{"compound": "PbI2", "space_group": "P21/c", "method": "DFT-PBE", "volume of the conventional unit cell (12 atoms) [Å³]": 533.5, "volume per atom [Å³]": 44.46}